DFT results

| crystal | space group | functional | result |
|---|---|---|---|
| Tl₂Rb₃Cl₃F₂ | I4/mmm, No. 139 | r2SCAN+rVV10 | electron density of states mass 4.3 m_e; effective density of conduction states at 300 K 2.2e+20 per cm³; distance to the next conduction band 0.00 eV; hole mass 4.0 m_e; hole density of states mass 7.4 m_e; effective density of valence states at 300 K 5e+20 per cm³ |
| AuRb₆Br₂Cl₃ | C2/m, No. 12 | r2SCAN+SOC | valence spin splitting 0.00 meV; valence spin splitting coefficient α 0.00 eV Å; conduction spin splitting 0.00 meV; conduction spin splitting coefficient α 0.00 eV Å |